Cs₃Rb₃ZnF₈ (cesium rubidium zinc fluoride) in R3̄m; r2SCAN; unit-cell volume (hexagonal axes): 1074 Å³; number of atoms in the cell: 45; volume per atom: 23.86 Å³
BaNiO₃ (barium nickel oxide) in Pm3̄m; PBEsol; unit cell volume (5 atoms): 58.45 Å³; volume per atom: 11.69 Å³
Sr₄Mn₃Ge₃O₁₅ in P6₃/m; r2SCAN+U; conventional cell volume: 670.5 Å³; number of formula units Z: 2
Gd2ICl5 in Pm; r2SCAN+rVV10; unit cell volume: 214.6 Å³; number of atoms in the cell: 8
intermetallic NiCu₃Al₄ in Cmmm; MACE-MPA-0 (machine-learned potential); unit cell volume (16 atoms): 205.8 Å³; volume per atom: 12.86 Å³
RhO2 in Fm-3m; MACE-MPA-0 (machine-learned potential); cell volume (12 atoms): 115.4 Å³
NaAlZr₆N₈ (sodium aluminum zirconium nitride) in P3m1; PBEsol; volume of the unit cell (Z = 1): 192.6 Å³
Ca₂Zn₂SiAl in P6̄m2; PET-OMAD-S (machine-learned potential); unit-cell volume: 126.1 Å³; number of atoms in the cell: 6; volume per atom: 21.01 Å³
YLuTa2O8 in I-4; MACE-MPA-0 (machine-learned potential); cell volume V (24 atoms): 298.8 Å³
Sb₄Te₃ in R3̄m; LDA; cell volume V (hexagonal axes, 42 atoms): 1273 Å³
Hf₂GeN in P6₃/mmc; SevenNet-0 (machine-learned potential); unit cell volume: 123.8 Å³; number of formula units Z: 2
intermetallic Ba₂Ir in Fm3̄m; PBE; volume of the conventional unit cell (12 atoms): 421.6 Å³